r2SCAN run on Ba2MgAu4Ga3 [P-4m2] finished: ΔHf = -0.6 eV per atom
r²SCAN+D3(BJ) run on SrAg2Te2 [I4/mmm] (remark: doubtful: it includes the strain energy of another functional's geometry) finished: ΔHf = -0.8 eV per atom
PBEsol run on CrBiTe2 [R-3m] finished: ΔHf = -0.1 eV per atom
PBEsol run on Zr2GaC [R3m] finished: ΔHf = -0.8 eV per atom
HSE06 run on TaAu5 [P-62m] (remark: doubtful: it includes the strain energy of another functional's geometry) finished: ΔHf = 0.0 eV per atom
r2SCAN run on In2MoO6 [P41] finished: ΔHf = -1.9 eV per atom
r2SCAN run on Ba2RuO6 [C2/m] finished: ΔHf = -1.9 eV per atom
PBEsol run on GdLu5N6 [C2/m] finished: ΔHf = -1.9 eV per atom
r2SCAN run on Sc3PdAu2In3 [P-62m] finished: ΔHf = -0.8 eV per atom
vdW-DF2 run on RbLiBr2 [Immm] finished: ΔHf = -2.0 eV per atom
r2SCAN run on NdIr2Zn9 [I41/amd] finished: ΔHf = -0.3 eV per atom
r²SCAN+rVV10 run on Tl2CeS2Br2 [I4/mmm] finished: ΔHf = -1.3 eV per atom
r²SCAN+rVV10 run on Rb3Cu2Cl7 [Ccce] finished: ΔHf = -1.6 eV per atom
r²SCANh run on CsDyZnTe3 [Cmcm] finished: ΔHf = -1.4 eV per atom
rVV10 run on TeAsCl [P63mc], sheet, 1 layer finished: ΔHf = -0.3 eV per atom
r2SCAN run on Fe6Si2N [I4/mmm] finished: ΔHf = -0.1 eV per atom
r2SCAN run on LaNiRhIn2 [P4/nmm] finished: ΔHf = -0.5 eV per atom
r²SCAN+rVV10 run on KSnO2 [P21/c] finished: ΔHf = -1.7 eV per atom
r2SCAN run on Sc2Cu2Zn15 [R-3m] finished: ΔHf = -0.2 eV per atom
r2SCAN run on BaAl2GeSi [P3m1] finished: ΔHf = -0.4 eV per atom
r2SCAN run on Eu2O2(CO3) [Cmcm] finished: ΔHf = -2.6 eV per atom
r2SCAN run on Sr3PdAu3 [C2/m] finished: ΔHf = -0.8 eV per atom
r²SCAN+rVV10 run on ScInSe2 [P63/mmc] finished: ΔHf = -1.4 eV per atom
PBEsol run on NaPb2Fe2N3 [C2/c] finished: ΔHf = 0.1 eV per atom